Simulation summary

Task: estimate the r²SCAN result for Ge1 H1 Ru1 Y1 in No. 129.
Answer: calculated band gap Eg 0.0 eV

Task: estimate the PBEsol+DMFT at 600 K with a fixed double counting result for Zr2TiC3 in P-3m1.
Answer: smaller of the magnetic-ion shares of the valence and conduction band edge states in DMFT, taken as 0 when no gap exists or a wide band sets it 0.00 %

Q: What does r2SCAN+rVV10 give for the (101) surface of Cd2SnSiAs4 in I-4 (ending in Cd over As and Sn)?
A: The work function Φ is 4.8 eV.

Task: estimate the r²SCAN result for Ga2AsSb in P-4m2 (+0.75% biaxial strain in the (001) plane).
Answer: lowest Γ-point phonon frequency excluding acoustic modes (imaginary reported as negative) 53.66 cm-1, mean κ_lat (T = 300 K) 20.71 W/mK, κ_lat ⊥ c at 300 K 21.92 W/mK, c-axis lattice thermal conductivity at 300 K 18.29 W/mK and direction-averaged lattice contribution to the thermal conductivity at 300 K with every element isotopically pure 21.13 W/mK

Q: What does r2SCAN+U shifted to the HSE06 gap give for RbV(SO4)2 in R-3?
A: The RI at 589 nm (polarization ⊥ c) is 1.67 and the real part of the refractive index for E ∥ c at 589 nm is 1.66.

Task: estimate the PBEsol+DMFT result for C49 TiSi2 in Cmcm.
Answer: maximum PM-phase persistent d-shell moment 0.000 Bohr magnetons, largest instantaneous d-electron local moment 1.633 Bohr magnetons and quasiparticle mass renormalisation 1.100

Q: What does r²SCAN give for non-crystalline Si0.51Y0.19B0.18Al0.12O1.32N0.29 (remark: a learned potential made the glass)?
A: The static dielectric constant is 7.62.

Q: What does r2SCAN shifted to the HSE06 gap give for C1 Ca4 N4 in No. 62?
A: The direct optical absorption onset E_onset at 1 μm⁻¹ is 3.10 eV, the calculated E_onset − Eg is 0.31 eV, the direct optical absorption onset E_onset at 10 μm⁻¹ is 3.65 eV, the α_dir(589 nm) is 0.00 per μm and the ideal PCE at 0.5 μm absorber thickness (direct transitions only) is 3.5 %.

Q: What does GGA-PBEsol give for Ce3 La3 Mg1 Sn1 in No. 115?
A: The magnetic moment is 0.3 μ_B/atom.

Task: estimate the r²SCAN result for the (20-1) surface of La4IrO7 in C2/m.
Answer: work function Φ 3.5 eV

Task: estimate the r²SCAN result for Os2 Ru1 Ti3 in No. 164.
Answer: electrical resistivity due to phonon scattering at 300 K in the direction of highest conductivity, calculated with r²SCAN 4.56 μΩ·cm, r2SCAN electrical resistivity anisotropy ratio (max/min) 1.00, Ziman resistivity ρe-ph at T = 77 K (r²SCAN) 0.43 μΩ·cm, r2SCAN phonon-limited TCR at 300 K 0.399 % per K, Drude transport lifetime τtr at T = 300 K 55.1 fs and Drude plasma frequency calculated with r2SCAN 4.41 eV

Task: estimate the r²SCAN result for Co1 Zr2 in No. 140.
Answer: Im ε_inter at ħω = 0.5 eV 85, Im ε_inter at ħω = 0.75 eV 66, Im ε_inter at ħω = 1 eV 54, Im ε_inter at ħω = 1.25 eV 41, Im ε_inter at ħω = 1.5 eV 33 and Im ε_inter at ħω = 2 eV 26